Computed values

AuInTe₂ (R3m, No. 160) was studied in PET-OMat-S (machine-learned potential), where its unit cell volume (hexagonal axes) equals 418.6 Å³ and its number of formula units Z equals 3. Si(SeO₃)₂ (P2₁/c, No. 14) was studied in PBE, where its unit cell volume equals 245.7 Å³ and its number of formula units Z equals 2. BeHg₃S₂Te₂ (Cm, No. 8) was studied in HSE12+SOC, where its unit cell volume equals 429.0 Å³, its number of atoms in the cell equals 16 and its volume per atom equals 26.81 Å³. Within rev-vdW-DF2, Sr₄Ca₂Se₃Cl₆ (P31m, No. 157) is found to have a unit cell volume of 427.2 Å³ and a number of formula units Z of 1. CHP (R3m, No. 160) was studied in r2SCAN+rVV10, where its cell volume V (hexagonal axes, Z = 3) equals 100.4 Å³ and its volume per atom equals 11.15 Å³. Within PET-OMat-S (machine-learned potential), InGa₂AlP₄ (P-42m, No. 111) is found to have a conventional cell volume of 177.4 Å³ and a number of formula units Z of 1. VMoSi₄ (Cmme, No. 67) was studied in BEEF-vdW, where its unit cell volume (Z = 4) equals 315.7 Å³. Within r²SCAN, Sc₂Pt₉Au (P4/mmm, No. 123) is found to have a conventional cell volume (Z = 1) of 189.2 Å³ and a volume per atom of 15.77 Å³. Within PBE, 4H-Ge (P63/mmc) is found to have a conventional cell volume (8 atoms) of 193.2 Å³ and a volume per atom of 24.15 Å³. Within PBE, Gd(OH)₂Cl (P2₁/m, No. 11) is found to have a unit cell volume (12 atoms) of 152.4 Å³. Within PET-OMat-S+D3(BJ) (machine-learned potential), LiVRhTl (F-43m, No. 216) is found to have a unit cell volume of 236.0 Å³ and a number of formula units Z of 4. Within r²SCAN, Y3CoZn2 (Pnma) is found to have a cell volume V of 526.3 Å³ and a number of atoms in the cell of 24. zinc-blende CdS (F-43m) was studied in r²SCAN, where its unit cell volume (8 atoms) equals 202.7 Å³ and its volume per atom equals 25.34 Å³. Within PBEsol, ZrTaC₂ (P4/mmm, No. 123) is found to have a conventional cell volume (4 atoms) of 46.99 Å³ and a volume per atom of 11.75 Å³. Mn₂WO₆ (P4₂/mnm, No. 136) was studied in r2SCAN+rVV10, where its volume of the conventional unit cell (Z = 2) equals 189.5 Å³. Within r2SCAN+U, MnAu(SO₄)₂ (P-1, No. 2) is found to have a unit cell volume of 161.3 Å³ and a number of atoms in the cell of 12.